* CaAl2Si2-type Cd2BaAs2, (10-11) slab, outermost layer Cd, subsurface As, from the bulk band edges: DFT-HSE06 valence band maximum below the vacuum level 3.89 eV
* Ga2Ba3N4 (No. 52), (111) slab, outermost layer Ga, subsurface Ba, from the bulk band edges: DFT-r2SCAN valence band maximum below the vacuum level 2.02 eV
* Sr3SbP (No. 62), (010) slab, outermost layer a half-occupied layer of SrSb, subsurface Sr, from the bulk band edges: r2SCAN+rVV10 valence band maximum below the vacuum level 3.78 eV
* GeBiSbTe4, sheet: DFT-r2SCAN (remark: doubtful) valence band maximum below the vacuum level 5.33 eV